{"formula": "tetragonal Ba2ScPt7As3", "sg": "I-4m2, No. 119", "xc": "r²SCAN", "nearest neighbours (Pt–As) [Å]": 2.49, "nearest neighbours (Pt–Pt) [Å]": 2.81, "nearest neighbours (Sc–Pt) [Å]": 2.81, "nearest neighbours (Ba–Pt) [Å]": 3.23}
{"formula": "tetragonal MgAgAu2", "sg": "I4/mmm, No. 139", "xc": "r²SCAN", "nearest neighbours (Ag–Au) [Å]": 2.88, "nearest neighbours (Mg–Au) [Å]": 2.88}
{"formula": "LiGaBr4", "sg": "P21/c", "xc": "r²SCAN+rVV10", "nearest neighbours (Ga–Br) [Å]": 2.32, "nearest neighbours (Li–Br) [Å]": 2.62}
{"formula": "rhombohedral Ca2Y2Rh3", "sg": "R-3m, No. 166", "xc": "r²SCAN", "nearest neighbours (Y–Rh) [Å]": 2.86, "nearest neighbours (Ca–Rh) [Å]": 3.03}
{"formula": "monoclinic Ba2ZrTe4", "sg": "P2_1/m, No. 11", "xc": "r²SCAN+rVV10", "nearest neighbours (Zr–Te) [Å]": 2.72, "nearest neighbours (Ba–Te) [Å]": 3.47}
{"formula": "monoclinic C15H17NO3", "sg": "P2_1, No. 4", "xc": "r²SCAN+rVV10", "nearest neighbours (C–H) [Å]": 1.08, "nearest neighbours (C–O) [Å]": 1.21, "nearest neighbours (C–C) [Å]": 1.39, "nearest neighbours (C–N) [Å]": 1.39}
{"formula": "Y3Ni2In3", "sg": "P-62m", "xc": "r²SCAN", "nearest neighbours (Y–Ni) [Å]": 2.89, "nearest neighbours (Ni–In) [Å]": 2.91}
{"formula": "ZrVCr", "sg": "Imma", "xc": "r²SCAN", "nearest neighbours (Cr–Cr) [Å]": 2.55, "nearest neighbours (V–V) [Å]": 2.59, "nearest neighbours (Zr–V) [Å]": 3.01}